Simulation summary

r2SCAN+rVV10, against HSE06's band edges run on BaBi₂O₄ (C2/m), N interstitial finished: donor level below the CBM = 1.77 eV, acceptor level above the VBM = 2.61 eV, deepest defect transition level, from the nearer of the VBM and CBM = 1.77 eV
r2SCAN, against HSE06's band edges run on CaF2 (Fm-3m), F vacancy finished: donor level below the CBM = 2.01 eV, acceptor level above the VBM = 8.55 eV, deepest defect transition level, from the nearer of the VBM and CBM = 2.01 eV
r2SCAN+rVV10, against HSE06's band edges run on Be₂GeSiAs₄ (P2₁), H interstitial finished: donor level below the CBM = 0.83 eV, acceptor level above the VBM = 0.41 eV, deepest defect transition level, from the nearer of the VBM and CBM = 0.41 eV, H⁺ interstitial formation energy at the valence band edge = 1.62 eV
r2SCAN, against HSE06's band edges run on SnNbO₄ (Cm), N substituting for O finished: donor level below the CBM = 0.79 eV, deepest defect transition level, from the nearer of the VBM and CBM = 0.79 eV, dopant acceptor ionization energy EA − EV = 1.11 eV
r2SCAN, against HSE06's band edges run on kyanite (Al₂SiO₅), Mg interstitial finished: donor level below the CBM = 2.19 eV, deepest defect transition level, from the nearer of the VBM and CBM = 2.19 eV
r2SCAN, against HSE06's band edges run on normal spinel MgAl₂O₄, O vacancy finished: donor level below the CBM = 3.00 eV, deepest defect transition level, from the nearer of the VBM and CBM = 3.41 eV
r2SCAN, against HSE06's band edges run on Ru₂Si₃ (Pbcn), Fe interstitial finished: donor level below the CBM = 0.25 eV, deepest defect transition level, from the nearer of the VBM and CBM = 0.51 eV
r2SCAN+rVV10, against HSE06's band edges run on GaAl₃Sb₃As (Pmn2₁), H interstitial finished: donor level below the CBM = 1.04 eV, acceptor level above the VBM = 0.36 eV, deepest defect transition level, from the nearer of the VBM and CBM = 0.36 eV, H⁺ interstitial formation energy at the valence band edge = 1.50 eV